1. cubic ordered Sn$_{0.5}$Ge$_{0.5}$ (F$\bar{4}$3m): MACE-MPA-0 (machine-learned potential) unit-cell volume (8 atoms) 227.8 Å³, volume per atom 28.48 Å³
2. hexagonal Sn$_5$Mg (P$\bar{6}$2m): HSE06 unit-cell volume (6 atoms) 155.5 Å³, volume per atom 25.92 Å³
3. ZnNi2O4 (Imma): MACE-MPA-0 (machine-learned potential) (remark: doubtful) unit-cell volume 286.3 Å³, number of atoms in the cell 28
4. tetragonal RhWTi$_2$ (P4/mmm): vdW-DF-cx unit-cell volume 59.98 Å³, number of atoms in the cell 4
5. tetragonal Ti$_2$Ba$_3$O$_7$ (I4/mmm): r2SCAN unit-cell volume (24 atoms) 342.2 Å³, volume per atom 14.26 Å³
6. cubic AlZnNi$_2$ (Fm$\bar{3}$m): r2SCAN unit-cell volume 186.4 Å³, number of formula units Z 4
7. orthorhombic ordered TiSe$_{0.5}$S$_{0.5}$ (Imm2): PET-MAD-S 1.6 (machine-learned potential) unit-cell volume (8 atoms) 128.0 Å³
8. orthorhombic Nb$_2$TaTi$_3$GeSi$_2$ (Amm2): r2SCAN unit-cell volume (Z = 2) 287.8 Å³, volume per atom 15.99 Å³
9. tetragonal PaLi$_3$O$_4$ (I4/mmm): r2SCAN unit-cell volume 170.6 Å³, number of atoms in the cell 16
10. Ti2TaAl3 (Pmmm): PBEsol unit-cell volume 95.71 Å³, number of formula units Z 1
11. Ga2O3 (R3m): r2SCAN+SOC unit-cell volume (hexagonal axes, 15 atoms) 152.8 Å³
12. monoclinic manganese tungstate (P2/c): r2SCANh unit-cell volume 137.2 Å³, number of formula units Z 2, volume per atom 11.43 Å³
13. half-Heusler BiPtDy: r2SCAN unit-cell volume 302.8 Å³, number of formula units Z 4
14. cubic ZnPd$_2$Li (Fm$\bar{3}$m): PBE unit-cell volume (Z = 4) 220.8 Å³
15. rubidium lithium vanadium chloride (Rb₃LiV₂Cl₉) (C2/m, monoclinic): r2SCAN+U+rVV10 unit-cell volume (30 atoms) 721.5 Å³, volume per atom 24.05 Å³
16. zincblende lead selenide: r2SCAN unit-cell volume 320.9 Å³, number of atoms in the cell 8
17. Hg4Se3Te (R3m): Stillinger-Weber (force field) unit-cell volume (hexagonal axes, 24 atoms) 707.1 Å³
18. trigonal InMgTlCl$_6$ (P312): B3PW91 unit-cell volume (Z = 1) 273.7 Å³, volume per atom 30.41 Å³
19. hexagonal TlLiSO$_4$ (P6$_3$): HSE06 unit-cell volume (14 atoms) 215.9 Å³
20. ZnIn2GeO6 (P-6m2): PBEsol unit-cell volume (10 atoms) 119.8 Å³
21. orthorhombic SnGeTe$_2$ (Pmn2$_1$): rev-vdW-DF2 unit-cell volume 239.9 Å³, number of formula units Z 2
22. rhombohedral C$_5$Si$_9$ (R3m): PBE unit-cell volume (hexagonal axes) 524.9 Å³, number of formula units Z 3
23. orthorhombic In$_3$CuNi$_2$ (Cmmm): PBEsol unit-cell volume 205.4 Å³, number of formula units Z 2
24. hexagonal PtCo$_3$ (P$\bar{6}$m2): BEEF-vdW unit-cell volume (4 atoms) 50.22 Å³, volume per atom 12.56 Å³